Calculated properties

| formula | symmetry | functional | remark | formation energy from the elements [eV per atom] |
|---|---|---|---|---|
| YTiPd₆ | Pmm2, orthorhombic | mBEEF | doubtful: it includes the strain energy of another functional's geometry | -0.73 |
| NbPdCu | P6̄m2, hexagonal | DFT-r2SCAN | - | -0.18 |
| C₉H₃Co₂FO₆ | C2/c, monoclinic | r2SCAN+rVV10 | - | -0.73 |
| Cs4PaU3S12 | Im-3m | r2SCAN+rVV10 | - | -1.71 |
| CaY₂Si₆ | P6/mmm, hexagonal | DFT-r2SCAN | - | -0.48 |
| Y₂Cr₂C₃ | C2/m, monoclinic | DFT-r2SCAN | - | -0.32 |
| Sr₂PtH₆ | Cmce, orthorhombic | DFT-r2SCAN | - | -0.67 |
| Ba₃GaBi | C2/m, monoclinic | r2SCAN+rVV10 | - | -0.73 |
| Mg₂ZnF₆ | P4₂/mnm, tetragonal | DFT-r2SCAN | - | -3.42 |
| Sr₂PdAuP₂ | P6̄m2, hexagonal | DFT-r2SCAN | - | -1.09 |
| C₄H₅N₃O₅ | P1̄, triclinic | r2SCAN+D3(BJ) | - | -0.52 |
| SrCa2P2 | P-3m1 | SevenNet-l3i5 (machine-learned potential) | - | -1.13 |
| CsAlS₂ | C2/c, monoclinic | SevenNet-l3i5 (machine-learned potential) | - | -1.36 |
| WCr₃Pt₄ | C2/m, monoclinic | DFT-r2SCAN | - | -0.10 |
| Al₂HfTe₅ | Pnma, orthorhombic | r2SCAN+rVV10 | - | -0.67 |
| YOs₃Be₂Al₆ | P6/mmm, hexagonal | DFT-r2SCAN | - | -0.40 |